Compound & Space group & Case & Functional & Remark & Result \\
\hline
cubic HfPtSi & F-43m, no. 216 & under uniaxial strain of +2% in the [001] direction & SCAN & - & calculated smallest direct gap 2.390 eV \\
Pd(001) on Sr-ended SrZrO3(101) (orthorhombic perovskite structure) & - & - & r2SCAN+rVV10 & this method failed a lab check: a work of adhesion's change between two substrates & work of separation 1.28 J/m²; work of adhesion (at most twice the metal's surface energy) 1.28 J/m²; contact angle 113 degrees \\
cubic Sc3Ti5Ni8(221) slab & Pm-3m, no. 221 & nonmagnetic calculation & DFT (r2SCAN) & - & surface energy 1.78 J/m2 \\
Tl2UF7 & C2/c & - & r2SCAN+U & - & sizes of spin moments (with spin-orbit coupling, U) 0.79 μB \\